Computed values

When a (111)-oriented fluorite-type PtGa₂ surface (top layer Ga, then Pt) is calculated with r²SCAN, the E_surf is 0.96 J/m^2. When the (103) surface of Ba2Sc2Bi2S (space group I4/mmm) (ending in half a plane of ScS over Bi) is calculated with r2SCAN+rVV10, the E_surf is 0.73 J/m^2. When a (131)-oriented VMn₂Co₃Ge₂Si surface (space group Amm2) is calculated with r²SCAN, the E_surf is 1.74 J/m^2. We ran r²SCAN on the (130) surface of Mo2O5 (space group I-4) and found that its E_surf is 0.79 J/m^2.